First-principles data

[r2SCAN] BaAgZnO3 (Cmc2_1): density = 6.62 g/cm^3, decomposition energy (negative if stable) = 38 meV/atom, cohesive energy per atom = 4.07 eV/atom, electronic DOS g(EF) = 0.13 per eV per atom
[r2SCAN] BaHfAl (Pmmn): density = 5.68 g/cm^3, decomposition energy (negative if stable) = 56 meV/atom, cohesive energy per atom = 4.26 eV/atom, electronic DOS g(EF) = 0.71 per eV per atom
[r2SCAN] Hf4AlC3 (P6_3/mmc): density = 11.07 g/cm^3, decomposition energy (negative if stable) = 0 meV/atom, cohesive energy per atom = 7.43 eV/atom, electronic DOS g(EF) = 0.16 per eV per atom
[r2SCAN] Y5RhIr4 (P4/mmm): density = 11 g/cm^3
[PBEsol] ZnLuGaSe2STe (P1): density = 5.698 g/cm^3, average nearest-neighbor distance ⟨dNN⟩ = 2.408 Å, a-axis lattice constant = 6.142 Å, lattice constant b = 6.163 Å, cell length c = 6.424 Å, avg. NN distance at the Lu site (4 neighbors) = 2.752 Å
[r2SCAN] NaAgBeSiS4 (I-4): density = 3.13 g/cm^3, decomposition energy (negative if stable) = 22 meV/atom
[r2SCAN] Ag (Cmcm): density = 10.24 g/cm^3, decomposition energy (negative if stable) = 23 meV/atom, cohesive energy per atom = 2.85 eV/atom, electronic DOS g(EF) = 0.26 per eV per atom; vs measured: Ag (Fm-3m): cohesive energy 69.12 kcal/mol, or 2.997 eV per atom (enthalpy of atomisation at 298 K); Ag (cubic close-packed, Fm-3m): density 10.5 g/cm³
[r2SCAN] AlB2N2P (P3m1): density = 3.144 g/cm^3, average nearest-neighbor distance ⟨dNN⟩ = 1.710 Å, a-axis lattice constant = 2.975 Å, cell length c = 14.82 Å, average distance from the Al site to its first coordination shell = 1.845 Å
[r2SCAN] Fe5Al6 (Immm): density = 5.02 g/cm^3, decomposition energy (negative if stable) = 48 meV/atom, cohesive energy per atom = 4.28 eV/atom, electronic DOS g(EF) = 0.40 per eV per atom
[r2SCAN+rVV10] glassy Ge26Se74 (remark: a learned potential made the glass): density = 4.145 g/cm^3, elastic modulus = 13.392 GPa, average coordination number Z = 2.520, average bond length = 2.375 Å, ΔE_form = -0.152 eV/atom
[r2SCAN] strontium disilicide (Pnma): density = 3.074 g/cm^3, average nearest-neighbor distance ⟨dNN⟩ = 2.680 Å, a-axis lattice constant = 8.593 Å, lattice constant b = 6.486 Å, cell length c = 11.15 Å, avg. distance from Sr to its 9 NNs = 3.339 Å; vs measured: SrSi2 (phase not stated): density 3.35 g/cm³ (cubic)
[r2SCAN] Se2S (P2_1/c): density = 3.57 g/cm^3, decomposition energy (negative if stable) = 40 meV/atom, cohesive energy per atom = 2.63 eV/atom
[r2SCAN+rVV10] amorphous Ga61In15Zn13Si11 oxide (remark: a learned potential made the glass): density = 5.138 g/cm^3, elastic modulus = 99.151 GPa, average cation coordination number = 4.536, average bond length = 1.915 Å, ΔE_form = -2.042 eV/atom
[PBEsol] Y17Zr20N40 (R3m): density = 6.33 g/cm^3, decomposition energy (negative if stable) = 52 meV/atom, electronic DOS g(EF) = 0.15 per eV per atom
[r2SCAN] Sc9Ti11Si12 (P-62m): density = 3.85 g/cm^3, decomposition energy (negative if stable) = 20 meV/atom, cohesive energy per atom = 5.28 eV/atom, electronic DOS g(EF) = 0.46 per eV per atom
[HSE06] PbSiO4 (I-4): density = 4.464 g/cm^3, average nearest-neighbor distance ⟨dNN⟩ = 1.695 Å, a-axis lattice constant = 5.355 Å, cell length c = 7.764 Å, avg. NN distance at the Pb site (4 neighbors) = 2.030 Å